{"compound": "TiNiSi", "space_group": "P-62m", "method": "r²SCAN", "unit cell volume (9 atoms) [Å³]": 116.5}
{"compound": "monoclinic AlTaO₄", "space_group": "No. 13", "method": "GGA-PBEsol", "unit cell volume (12 atoms) [Å³]": 120.5}
{"compound": "tetragonal CoPt₂Pd₅", "space_group": "No. 139", "method": "GGA-PBEsol", "unit cell volume (16 atoms) [Å³]": 227.7}
{"compound": "monoclinic La₃Cu₂Sn₄", "space_group": "No. 12", "method": "r²SCAN", "unit cell volume [Å³]": 467.6, "number of atoms in the cell": 18, "volume per atom [Å³]": 25.98}
{"compound": "orthorhombic CsAu₂As", "space_group": "No. 63", "method": "TPSS", "unit cell volume [Å³]": 558.6, "number of atoms in the cell": 16}
{"compound": "triclinic PBr₂Cl", "space_group": "No. 2", "method": "r2SCAN+rVV10", "unit cell volume (8 atoms) [Å³]": 243.3}
{"compound": "hexagonal CoAgRu₂", "space_group": "No. 191", "method": "r²SCAN", "remark": "doubtful", "unit cell volume (Z = 3) [Å³]": 205.4, "volume per atom [Å³]": 17.12}
{"compound": "monoclinic Pb₂SiN₄", "space_group": "No. 6", "method": "GGA-PBEsol", "unit cell volume [Å³]": 206.6, "number of formula units Z": 2}
{"compound": "SeS3", "space_group": "P1", "method": "PBEsol+D3(BJ)", "unit cell volume (Z = 1) [Å³]": 90.12}
{"compound": "MgCdSn2F12", "space_group": "I4/mmm", "method": "GGA-PBEsol", "unit cell volume [Å³]": 570.2, "number of formula units Z": 2}
{"compound": "monoclinic Sr₆Te₂S₃Se", "space_group": "No. 5", "method": "r²SCAN", "unit cell volume (Z = 2) [Å³]": 754.7, "volume per atom [Å³]": 31.45}
{"compound": "trigonal ordered Sc₀.₅Al₁.₅BN₃", "space_group": "No. 156", "method": "PET-MAD-S 1.6 (machine-learned potential)", "unit cell volume [Å³]": 114.5, "number of atoms in the cell": 12}
{"compound": "orthorhombic RbNaCu₂Br₄", "space_group": "No. 23", "method": "r²SCAN", "unit cell volume [Å³]": 499.8, "number of formula units Z": 2, "volume per atom [Å³]": 31.24}
{"compound": "orthorhombic Mg₃Zn₂S₂Te₃", "space_group": "No. 44", "method": "LDA", "unit cell volume [Å³]": 527.4, "number of formula units Z": 2}
{"compound": "W5Mo2", "space_group": "C2/m", "method": "MACE-MPA-0 (machine-learned potential)", "unit cell volume [Å³]": 222.9, "number of formula units Z": 2}
{"compound": "monoclinic TiSnS₃Se", "space_group": "No. 12", "method": "r²SCAN", "unit cell volume (Z = 4) [Å³]": 544.8}
{"compound": "orthorhombic Ta₂SiGe", "space_group": "No. 38", "method": "PET-OMAD-S (machine-learned potential)", "unit cell volume [Å³]": 125.0, "number of formula units Z": 2, "volume per atom [Å³]": 15.63}
{"compound": "trigonal AlBN₂", "space_group": "No. 156", "method": "r²SCAN", "unit cell volume (4 atoms) [Å³]": 32.97}
{"compound": "Ba2SrCaP2O", "space_group": "Cmcm", "method": "AM05", "unit cell volume [Å³]": 744.5, "number of formula units Z": 4}
{"compound": "orthorhombic CoPd₂Si₆", "space_group": "No. 71", "method": "MACE-MPA-0 (machine-learned potential)", "unit cell volume [Å³]": 271.3, "number of atoms in the cell": 18}
{"compound": "orthorhombic NbW₂MoSe₈", "space_group": "No. 25", "method": "PBE+D3(BJ)", "unit cell volume [Å³]": 240.9, "number of formula units Z": 1}
{"compound": "BaSrHf2O6", "space_group": "R3m", "method": "SevenNet-0 (machine-learned potential)", "unit cell volume (hexagonal axes, 30 atoms) [Å³]": 435.8}
{"compound": "monoclinic PdPt₃Ge₄", "space_group": "No. 6", "method": "GGA-PBEsol", "unit cell volume [Å³]": 128.8, "number of atoms in the cell": 8}
{"compound": "rhombohedral KAl₂As₂", "space_group": "No. 166", "method": "r2SCAN+rVV10", "unit cell volume (hexagonal axes) [Å³]": 381.9, "number of atoms in the cell": 15}